DFT results

r²SCAN+U gives Bi2ScCrO6 (P21/c) (remark: without LO-TO splitting) a top zone-centre optical mode of 646 cm⁻¹.

DFT (r2SCAN) predicts that a (210) slab of Heusler Fe2TiAl has a specific surface energy of 2.15 J/m^2.